First-principles data

formula & space group & functional & remark & calculated least direct gap [eV] \\
\hline
huntite-type HoAl$_3$B$_4$O$_{12}$ & - & DFT-HSE06 & 4f levels left out & 7.59 \\
triclinic NiMg$_7$Si$_4$O$_{16}$ & P$\bar{1}$ & DFT-HSE06 & - & 6.00 \\